Simulation summary

Calculations on A15 V3Co with GGA-PBEsol yield a unit cell volume (8 atoms) of 96.72 Å³.
With DFT-LDA, we obtain for Cu3Sn (space group No. 194) a unit cell volume of 107.0 Å³ and a number of formula units Z of 2.
Calculations on GeF2 (space group No. 62) with MACE-MPA-0 (machine-learned potential) yield a unit cell volume of 220.1 Å³, a number of formula units Z of 4 and a volume per atom of 18.34 Å³.
With r2SCAN+rVV10, we obtain for SrGaH5 (space group P4/nmm) a unit cell volume (14 atoms) of 173.9 Å³ and a volume per atom of 12.42 Å³.
With rev-vdW-DF2, we obtain for W2B2Se5S (space group No. 156) a unit cell volume of 183.0 Å³ and a number of formula units Z of 1.
With GGA-PBEsol, we obtain for PdCu2 (space group Fd-3m) a unit cell volume of 298.7 Å³, a number of atoms in the cell of 24 and a volume per atom of 12.44 Å³.
With GFN1-xTB (tight binding), we obtain for cubic VC a unit cell volume of 70.35 Å³ and a number of formula units Z of 4.
Calculations on Ru3CuAl4 (space group No. 65) with r2SCAN-L yield a unit cell volume (Z = 2) of 214.0 Å³.
Calculations on InScO2 (space group No. 12) with MACE-MPA-0 (machine-learned potential) yield a unit cell volume of 127.0 Å³ and a number of formula units Z of 2.
With r2SCAN meta-GGA, we obtain for Rb2LiVS4 (space group No. 70) a unit cell volume of 1803 Å³ and a number of formula units Z of 8.
Calculations on SnBi2Se2Te2 (space group No. 160) with r2SCAN+rVV10 yield a unit cell volume (hexagonal axes, 21 atoms) of 656.9 Å³ and a volume per atom of 31.28 Å³.
Calculations on TaSCl3 (space group Pc) with r2SCAN+rVV10 yield a unit cell volume (10 atoms) of 253.0 Å³.
With DFT-LDA, we obtain for NaInBr4 (space group No. 156) a unit cell volume (6 atoms) of 157.3 Å³.
With SCAN, we obtain for RbBC (space group No. 194) a unit cell volume of 76.75 Å³ and a number of formula units Z of 2.
Calculations on SnPbSi4Ge6 (space group No. 21) with GFN1-xTB (tight binding) yield a unit cell volume of 603.6 Å³ and a number of formula units Z of 2.
Calculations on Ti4N (space group No. 64) with GGA-PBEsol yield a unit cell volume (Z = 4) of 285.0 Å³ and a volume per atom of 14.25 Å³.